Computed values

1. wolframite-type InO4V: r²SCAN with independent particles and G0W0's gap, at long wavelengths zero-frequency birefringence at the independent-particle level 0.193, n(0) (IPA) 2.40
2. MgP8Te in P2_1/m: r²SCAN+rVV10 with independent particles and HSE06's gap, at long wavelengths zero-frequency birefringence at the independent-particle level 0.640, n(0) (IPA) 3.03